Calculated properties

r²SCAN run on AlPdO2 in R-3m, rhombohedral finished: field gradient Vzz (Al) = 0.95 ×10²¹ V/m², field gradient's asymmetry (Al) = 0.00, quadrupole coupling size (Al) = 3.36 MHz, highest NQR line (Al) = 1.01 MHz, field gradient Vzz (O) = 5.72 ×10²¹ V/m², field gradient's asymmetry (O) = 0.00